First-principles data

r2SCAN run on Zr5SiSb3 in P63/mcm finished: electrons per atom (filled shells, Zr 4d) = 3.3, band centre from the Fermi level (filled shells, Zr 4d) = -2.46 eV, electrons per atom (filled shells, Si 3p) = 2.9, band centre from the Fermi level (filled shells, Si 3p) = -3.37 eV, electrons per atom (filled shells, Sb 5s) = 1.5, band centre from the Fermi level (filled shells, Sb 5s) = -10.57 eV
r2SCAN run on cubic PdNi2S4 in Fd-3m finished: interband ε2 (3 eV) = 13, interband ε2 (5 eV) = 3.0
HSE06 run on tetragonal Ga2CuAsTe2 in I-4m2 finished: calculated smallest direct gap = 0.928 eV
r2SCAN run on tetragonal Rh4YLa2As3 in P-4m2 finished: permittivity at 633 nm (ε1) = 11, permittivity at 633 nm (ε2) = 19
linear response in r2SCAN run on hexagonal Pd2PoTe in P-6m2 finished: electron-phonon coupling λ in r2SCAN = 0.67
r2SCAN run on rhombohedral ZnNi8La3 in R3m finished: electrons per atom (filled shells, La 5d) = 2.7, band centre from the Fermi level (filled shells, La 5d) = -2.87 eV, electrons per atom (filled shells, La 4f) = 0.3, band centre from the Fermi level (filled shells, La 4f) = -1.88 eV, electrons per atom (filled shells, Ni 3d) = 8.9, band centre from the Fermi level (filled shells, Ni 3d) = -1.83 eV
r2SCAN+rVV10 run on I-4 Zr3Te(100) on F-43m TiCoSb(100) (remark: this method failed a lab check: work of separation) finished: work of separation = 2.94 J/m²
PBEsol run on tetragonal In2Rh in I4/mcm finished: volume = 19.5 Å³/atom